Calculated properties

Q: What does hybrid DFT (HSE06) give for BeS (space group #186)?
A: The electronic part of the relative permittivity (ε_el) is 4.90, the n is 2.21, the Δn is 0.008, the sub-bandgap reflectance is 0.143 and the electronic polarizability is 3.89 Å³ per formula unit.

Task: estimate the DFT (r2SCAN) result for Ga₄Au₂Ca₃ (space group #12).
Answer: R(450 nm) 60 %, R(550 nm) 65 %, R(633 nm) 61 % and R(650 nm) 61 %

Task: estimate the hybrid DFT (HSE06) result for Zn₃Se₂Te (space group #44).
Answer: lowest zone-center optical phonon frequency (negative if imaginary) 61.64 cm⁻¹

Task: estimate the LAK result for Rb2PdCl3I (space group Amm2).
Answer: m_e* 0.79 m₀

Q: What does r2SCAN+rVV10 give for 1L-PtTe₂ in contact with NbN(100)?
A: The interfacial spacing is 2.89 Å, the WF of the contact is 3.19 eV and the sheet-induced vacuum level shift is 1.23 eV.

Q: What does DFT (r2SCAN) give for Be₄BaLi₂O₆ (space group #130) (at 600 K)?
A: The phonon frequency below which 50% of the heat is carried is 73 cm⁻¹ and the phonon frequency below which 90% of the heat is carried is 441 cm⁻¹.

Task: estimate the DFT (r2SCAN) result for monoclinic Cu2SiS3 (space group Cc).
Answer: energy above the convex hull 6 meV/atom, cohesive energy of the solid 4.10 eV/atom and density 3.99 g/cm3
In experiments on it, the density is 3.924 g/cm³ (monoclinic, from X-ray cell).

Task: estimate the r2SCAN+rVV10 result for YSc2Sb (space group Cmcm).
Answer: logarithmic volume derivative of the magnetic moment 0.74 and bulk modulus 70.9 GPa